At the r2SCAN+SOC level, Sr2PdRhO6 [C2/m] shows a m_orb(Rh) for M ∥ [0.51 −0.01 1] of 0.034 μ_B and a m_orb(Rh) for M ∥ [−0.03 1 0.04] of 0.068 μ_B.